First-principles data

Crystal & Symmetry & Theory & Result \\
\hline
Ge3Sb2SeS2Te3 & Cm & DFT-PBEsol & conventional cell volume 578.3 Å³; number of atoms in the cell 22 \\
tetragonal LaNi2Ge2 & I4/mmm, tetragonal & HSE12 & conventional cell volume 171.8 Å³; number of atoms in the cell 10; volume per atom 17.18 Å³ \\
monoclinic YSc3Al2N6 & P2/m, monoclinic & r²SCAN+SOC & conventional cell volume 132.6 Å³; number of formula units Z 1 \\
Sc3GaBAlN6 & Cm & DFT-PBEsol & conventional cell volume 275.0 Å³; number of formula units Z 2 \\
ZrSe3 & P21/m & rev-vdW-DF2 & conventional cell volume 190.5 Å³; number of formula units Z 2; volume per atom 23.82 Å³ \\
monoclinic Zn2SnO4 & C2/m, monoclinic & r²SCAN+rVV10 & conventional cell volume (Z = 2) 169.1 Å³; volume per atom 12.08 Å³ \\
hexagonal HfRhSb & P6_3mc, hexagonal & DFT (r2SCAN) & conventional cell volume 117.5 Å³; number of atoms in the cell 6 \\
Zn7HgSe7Te & P3m1 & hybrid DFT (HSE06) & conventional cell volume 393.7 Å³; number of formula units Z 1; volume per atom 24.60 Å³ \\